LiLaPH (P4/nmm)
functional: r2SCAN shifted to the HSE06 gap
calculated onset above band gap: 0.23 eV
onset of direct absorption at 10 per μm: 2.03 eV
direct absorption at 589 nm: 19 per μm
efficiency of an ideal solar cell 0.5 μm thick by direct absorption: 24.0 %

Cs2CuMoS4 (No. 70)
functional: r2SCAN+rVV10 shifted to the HSE06 gap
calculated onset above band gap: 0.17 eV
onset of direct absorption at 10 per μm: 2.16 eV
direct absorption at 589 nm: 9.0 per μm
efficiency of an ideal solar cell 0.5 μm thick by direct absorption: 21.9 %

Cs3K2CuP2 (R-3m)
functional: r2SCAN+rVV10 shifted to the HSE06 gap
calculated onset above band gap: 0.02 eV
onset of direct absorption at 10 per μm: 2.61 eV
direct absorption at 589 nm: 0.00 per μm
efficiency of an ideal solar cell 0.5 μm thick by direct absorption: 19.8 %

Rb2Ga2As2O (No. 12)
functional: r2SCAN+rVV10 shifted to the HSE06 gap
calculated onset above band gap: 0.36 eV
onset of direct absorption at 10 per μm: 2.84 eV
direct absorption at 589 nm: 1.5 per μm
efficiency of an ideal solar cell 0.5 μm thick by direct absorption: 18.2 %

Ba4AsI5 (No. 12)
functional: r2SCAN+rVV10 shifted to the HSE06 gap
calculated onset above band gap: 0.03 eV
onset of direct absorption at 10 per μm: 2.81 eV
direct absorption at 589 nm: 0.00 per μm
efficiency of an ideal solar cell 0.5 μm thick by direct absorption: 15.9 %

C11H10F2O2 (No. 2)
functional: r2SCAN+rVV10 shifted to the HSE06 gap
calculated onset above band gap: 0.07 eV
onset of direct absorption at 10 per μm: 3.37 eV
direct absorption at 589 nm: 0.00 per μm
efficiency of an ideal solar cell 0.5 μm thick by direct absorption: 1.9 %

BiGaRuO6 (P42nm)
functional: r2SCAN shifted to the HSE06 gap
calculated onset above band gap: 0.02 eV
onset of direct absorption at 10 per μm: 1.47 eV
direct absorption at 589 nm: 19 per μm
efficiency of an ideal solar cell 0.5 μm thick by direct absorption: 31.8 %

(NH4)2Se2 (No. 38)
functional: r2SCAN+rVV10 shifted to the HSE06 gap
calculated onset above band gap: 1.02 eV
onset of direct absorption at 10 per μm: 3.91 eV
direct absorption at 589 nm: 0.00 per μm
efficiency of an ideal solar cell 0.5 μm thick by direct absorption: 6.0 %